Simulation summary

Within r2SCAN+rVV10, 1L PbI₂ contacted by TaN (100) (remark: the sheet didn't stay whole) is found to have a WF of the contact of 3.10 eV.